Computed values

crystal  symmetry  functional  result
Sn2Si3  R-3m  BEEF-vdW  unit cell volume (hexagonal axes, 30 atoms) 796.4 Å³; volume per atom 26.55 Å³
Fe5Si3  Im-3m, #229  DFT-LDA  unit cell volume 160.0 Å³; number of formula units Z 2